Calculated properties

[r2SCAN] hexagonal La1 Ni2 Rh3 (P6/mmm): bare intraband plasma frequency ħω_p = 4.73 eV, lowest principal unscreened plasma frequency = 4.47 eV, first (lowest) plasmon energy = 9.80 eV, plasmonic quality factor −ε_1/ε_2 at 633 nm = 0.47, solar absorptivity of the opaque material = 31 %, daylight transmission at 10 nm thickness = 17 %